Computed values

| crystal | space group | theory | remark | result |
|---|---|---|---|---|
| monoclinic PtTe5 | C2/m, No. 12 | r²SCAN+rVV10 | elastically unstable | stiffness coefficient c46 24.4 GPa |
| ivsite (Na3(HSO4)(SO4)) | - | DFT (r2SCAN) | - | stiffness coefficient c44 20.0 GPa; stiffness coefficient c55 16.2 GPa; stiffness coefficient c66 21.8 GPa; stiffness coefficient c15 -2.0 GPa; stiffness coefficient c25 -0.9 GPa; stiffness coefficient c35 2.3 GPa |
| triclinic C3H6LiO7P | P-1, No. 2 | r²SCAN+rVV10 | - | stiffness coefficient c45 -0.2 GPa; stiffness coefficient c46 -1.1 GPa; stiffness coefficient c56 1.0 GPa |
| orthorhombic Fr3WH7 | Fmm2, No. 42 | DFT (r2SCAN) | - | stiffness coefficient c11 29.7 GPa; stiffness coefficient c12 15.5 GPa; stiffness coefficient c13 13.5 GPa; stiffness coefficient c22 37.0 GPa; stiffness coefficient c23 13.8 GPa; stiffness coefficient c33 32.9 GPa |
| HgAl2S4 | I-4 | DFT (r2SCAN) | - | stiffness coefficient c11 62.6 GPa; stiffness coefficient c12 29.7 GPa; stiffness coefficient c13 36.6 GPa; stiffness coefficient c33 63.2 GPa; stiffness coefficient c44 33.5 GPa; stiffness coefficient c66 31.5 GPa |
| HgIn2Te2 | P21/m | r²SCAN+rVV10 | elastically unstable | stiffness coefficient c11 78.3 GPa; stiffness coefficient c12 17.2 GPa; stiffness coefficient c13 29.9 GPa; stiffness coefficient c22 61.3 GPa; stiffness coefficient c23 30.1 GPa; stiffness coefficient c33 65.0 GPa |
| monoclinic BaAg2Se2 | C2/c, No. 15 | r²SCAN+rVV10 | - | stiffness coefficient c44 2.6 GPa; stiffness coefficient c55 7.7 GPa; stiffness coefficient c66 33.8 GPa; stiffness coefficient c15 3.4 GPa; stiffness coefficient c25 5.0 GPa; stiffness coefficient c35 3.1 GPa |
| monoclinic Ti2IrSe6 | C2/m, No. 12 | r²SCAN+rVV10 | - | stiffness coefficient c46 10.2 GPa |